Compound & Space group & observed & Theory & Result \\
\hline
half-Heusler ScAuSn & F-43m & - & r2SCAN+rVV10, averaged at 300 K & average hole effective mass 0.50 m0 \\
ordered In$_{0.5}$Ga$_{0.5}$S & R3m & - & r2SCAN+rVV10, averaged at 300 K & average hole effective mass 0.48 m0 \\
InSeCl & Pmmn & - & a calculation of effective masses (r2SCAN on HSE06+D3's structure, without spin-orbit coupling) & average hole effective mass 0.64 m0; electron effective mass for density of states calculations 0.69 m0; electron effective mass in the lightest direction 0.40 m0; electron effective mass in the heaviest direction 0.67 m0; splitting between the lowest and next conduction bands at the conduction band minimum 0.25 eV; DOS effective mass m$_{d}$* for holes 1.88 m0 \\
Sn2SeS & Pmc21 & - & r2SCAN, averaged at 300 K & average hole effective mass 0.37 m0 \\
CsSn$_{2}$O$_{2}$F$_{5}$ & Cmmm & - & r2SCAN+rVV10, averaged at 300 K & average hole effective mass 9.64 m0 \\
AlSbO$_{4}$ & P2/c & - & a calculation of effective masses (r2SCAN on HSE06's structure, without spin-orbit coupling) & average hole effective mass 2.93 m0; electron effective mass for density of states calculations 0.34 m0; electron effective mass in the lightest direction 0.32 m0; electron effective mass in the heaviest direction 0.39 m0; splitting between the lowest and next conduction bands at the conduction band minimum 2.81 eV; DOS effective mass m$_{d}$* for holes 7.12 m0 \\
Bi$_{3}$SBr$_{3}$ & C2/m & - & r2SCAN+rVV10, averaged at 300 K & average hole effective mass 0.82 m0 \\
Cs2AuScI6 & P4/mmm & - & r2SCAN+rVV10, averaged at 300 K & average hole effective mass 0.70 m0 \\
CaLa2Te4 & I-42d & - & r2SCAN+rVV10, averaged at 300 K & average hole effective mass 0.73 m0 \\
TiS$_{2}$ & R-3m & - & r2SCAN+D4, averaged at 300 K & average hole effective mass 0.25 m0 \\
LiNb3I8 & P3m1 & - & r2SCAN+D4, averaged at 300 K & average hole effective mass 2.72 m0 \\
Ba2YPaO6 & Fm-3m & - & r2SCAN, averaged at 300 K & average hole effective mass 1.07 m0 \\
Ba3LaP3 & R3c & - & r2SCAN+rVV10, averaged at 300 K & average hole effective mass 0.59 m0 \\
rhombohedral pyrochlore La$_{3}$Zn$_{2}$Sb$_{3}$O$_{14}$ & - & - & r2SCAN, averaged at 300 K & average hole effective mass 1.66 m0 \\
SnS & P2$_{1}$/m & SnS (orthorhombic, Pnma): hole mass = 0.95 m_e (density-of-states) & r2SCAN, averaged at 300 K & average hole effective mass 0.20 m0 \\
Mg$_{2}$P$_{2}$Se$_{6}$ & R-3 & - & a calculation of effective masses (r2SCAN on HSE06+D3's structure, without spin-orbit coupling) & average hole effective mass 0.97 m0; electron effective mass for density of states calculations 2.89 m0; electron effective mass in the lightest direction 0.43 m0; electron effective mass in the heaviest direction 47.61 m0; splitting between the lowest and next conduction bands at the conduction band minimum 0.23 eV; DOS effective mass m$_{d}$* for holes 4.01 m0 \\